DFT results

Formula  Symmetry  Theory  Volume of the conventional unit cell [Å³]  Number of formula units Z
Au₂Mg₂Ca  I4/mmm  vdW-DF3-opt2  221.3  2